| compound | symmetry | theory | ωp [eV] | square root of the mean-square Fermi velocity [×10⁵ m/s] | product of electrical resistivity ρ and carrier mean free path λ [×10⁻¹⁶ Ω m²] | minimum plasma energy ħω_p [eV] | maximum plasma frequency [eV] | ρ × λ (best axis) [×10⁻¹⁶ Ω m²] |
|---|---|---|---|---|---|---|---|---|
| Co13Ga3 | Amm2 | r2SCAN meta-GGA | 4.19 | 4.13 | 15.5 | 3.88 | 4.35 | 13.3 |
| YPd2Cu | I4/mmm | r2SCAN meta-GGA | 5.08 | 7.77 | 15.0 | 4.78 | 5.65 | 11.7 |
| ScV2Fe9 | R-3m | r2SCAN meta-GGA | 2.97 | 2.74 | 21.0 | 2.32 | 3.24 | 18.1 |
| Ba2BSe4 | P2_1/m | r2SCAN+rVV10 | 2.89 | 10.1 | 59.6 | 0.17 | 4.99 | 19.9 |
| Ag6Zn5Al | Cmmm | r2SCAN meta-GGA | 8.26 | 13.6 | 10.1 | 8.11 | 8.53 | 9.45 |
| SrCrMnP2 | I-4m2 | r2SCAN meta-GGA | 2.14 | 3.75 | 40.5 | 0.75 | 2.56 | 28.3 |
| MnTeF2 | R-3m | r2SCAN+U+rVV10 | 5.84 | 9.03 | 16.6 | 0.13 | 7.16 | 11.1 |
| SrZn2InAl | I4mm | r2SCAN meta-GGA | 5.91 | 9.38 | 13.5 | 5.73 | 6.23 | 13.0 |
| Ti2WIn | P4/mmm | r2SCAN meta-GGA | 3.78 | 3.95 | 15.0 | 3.48 | 3.92 | 14.8 |
| HfCuZn2 | Cmcm | r2SCAN meta-GGA | 4.84 | 4.89 | 11.3 | 3.29 | 6.10 | 7.27 |
| HfPt6Zn | P4/mmm | r2SCAN meta-GGA | 4.49 | 4.22 | 11.6 | 4.16 | 4.64 | 11.1 |
| Sr2Pd4AuSb3 | P-4m2 | r2SCAN meta-GGA | 4.35 | 6.17 | 16.7 | 3.47 | 4.73 | 14.0 |
| Ba3SrAg4 | Pm | r2SCAN meta-GGA | 2.58 | 3.68 | 28.9 | 2.34 | 2.79 | 26.2 |
| Pd5AuBi2 | Pmma | r2SCAN meta-GGA | 4.42 | 5.98 | 15.8 | 3.45 | 5.10 | 11.9 |
| TiFePd4 | Cmmm | r2SCAN meta-GGA | 4.81 | 4.83 | 11.2 | 3.56 | 5.41 | 8.76 |
| CaMg3Rh | P2_1/m | r2SCAN meta-GGA | 4.27 | 5.95 | 17.1 | 3.81 | 4.89 | 13.4 |